{"compound": "CaTiGa", "space_group": "#129", "system": "on the lattice of CaScGa", "method": "PBEsol", "mean distance to the nearest neighbour [Å]": 2.883, "mean distance from the Ti site to its 4 nearest neighbours [Å]": 2.667}
{"compound": "T′-lanthanum cuprate", "system": "-2.25% biaxial strain in the (100) plane, other dimensions held", "method": "r2SCAN", "mean distance to the nearest neighbour [Å]": 2.180, "shortest distance from La to its first shell of neighbours [Å]": 2.341, "longest distance from La to its first shell of neighbours [Å]": 2.349}
{"compound": "MnNi3Ga2 (10-10) surface", "space_group": "#164", "system": "3.5 Å film", "method": "PBEsol", "mean distance to the nearest neighbour [Å]": 2.375, "distance between the film's outermost nuclei [Å]": 2.390, "shortest distance between two atoms [Å]": 2.320}
{"compound": "NaInSnF6", "space_group": "#149", "system": "+1% biaxial strain in the (0001) plane, other dimensions held", "method": "HSE06", "mean distance to the nearest neighbour [Å]": 2.117, "shortest distance from Na to its first shell of neighbours [Å]": 2.356, "longest distance from Na to its first shell of neighbours [Å]": 2.356}
{"compound": "Mo5Ge3", "space_group": "#140", "system": "+1.5% uniaxial strain along [001], other dimensions held", "method": "r2SCAN", "mean distance to the nearest neighbour [Å]": 2.568, "shortest distance from Ge to its first shell of neighbours [Å]": 2.516, "longest distance from Ge to its first shell of neighbours [Å]": 2.854}
{"compound": "BaTa2As2O11", "space_group": "#166", "system": "+1.5% shear strain between [1-100] and [11-20]", "method": "r2SCAN", "mean distance to the nearest neighbour [Å]": 1.825, "shortest distance from As to its first shell of neighbours [Å]": 1.661, "longest distance from As to its first shell of neighbours [Å]": 1.700}
{"compound": "CdSn5O6", "system": "2D slab, +1.6% biaxial strain in its plane", "method": "r2SCAN", "mean distance to the nearest neighbour [Å]": 2.169, "height between the outermost atoms [Å]": 2.328, "shortest distance from Cd to its first shell of neighbours [Å]": 2.191, "longest distance from Cd to its first shell of neighbours [Å]": 2.215}
{"compound": "Ta3Cr", "space_group": "#123", "system": "on the lattice of Ta3W", "method": "r2SCAN", "mean distance to the nearest neighbour [Å]": 2.830, "mean distance from the Cr site to its 8 nearest neighbours [Å]": 2.830}
{"compound": "FeNi5", "space_group": "Cmmm", "system": "on the lattice of FePd5", "method": "PBEsol", "mean distance to the nearest neighbour [Å]": 2.667, "mean distance from the Ni site to its 12 nearest neighbours [Å]": 2.721}
{"compound": "TiMo", "space_group": "#139", "system": "on the lattice of TiNb", "method": "r2SCAN", "mean distance to the nearest neighbour [Å]": 2.791, "mean distance from the Mo site to its 8 nearest neighbours [Å]": 2.806}
{"compound": "η-AuSn4", "space_group": "Ccce", "system": "(001) surface, 6.5 Å film", "method": "r2SCAN", "mean distance to the nearest neighbour [Å]": 2.703, "distance between the film's outermost nuclei [Å]": 4.754, "shortest distance between two atoms [Å]": 2.700}
{"compound": "MoIr3", "space_group": "#194", "system": "+2.4% biaxial strain in the (11-20) plane, other dimensions held", "method": "r2SCAN", "mean distance to the nearest neighbour [Å]": 2.747, "shortest distance from Mo to its first shell of neighbours [Å]": 2.752, "longest distance from Mo to its first shell of neighbours [Å]": 2.804}
{"compound": "ZrNiGe (100) surface", "space_group": "#129", "system": "13.3 Å film", "method": "r2SCAN", "mean distance to the nearest neighbour [Å]": 2.513, "distance between the film's outermost nuclei [Å]": 11.82, "shortest distance between two atoms [Å]": 2.337}
{"compound": "AuCu3Sn2Bi2 (11-20) surface", "space_group": "#156", "system": "8.6 Å film", "method": "r2SCAN", "mean distance to the nearest neighbour [Å]": 2.609, "distance between the film's outermost nuclei [Å]": 6.713, "shortest distance between two atoms [Å]": 2.469}
{"compound": "C2H6Zn", "space_group": "#14", "system": "on the lattice of C2H6Hg", "method": "rVV10", "mean distance to the nearest neighbour [Å]": 1.194, "mean distance from the Zn site to its 2 nearest neighbours [Å]": 1.954}
{"compound": "zirconium fluoride (ZrF4)", "space_group": "#68", "system": "2D slab, 1 layer", "method": "HSE06+D3", "mean distance to the nearest neighbour [Å]": 2.118, "height between the outermost atoms [Å]": 2.185, "lattice constant a [Å]": 4.979}